Simulation summary

According to r2SCAN+U, Ba2MnF6 (space group P-3m1) has a principal EFG component V_zz at the Ba site of -12.2 ×10²¹ V/m², a barium electric field gradient (EFG) asymmetry parameter of 0.00, a magnitude of C_Q(Ba) of 69.7 MHz, a maximum barium nuclear quadrupole resonance (NQR) frequency of 34.9 MHz, a principal EFG component V_zz at the Mn site of 2.84 ×10²¹ V/m² and a manganese electric field gradient (EFG) asymmetry parameter of 0.00.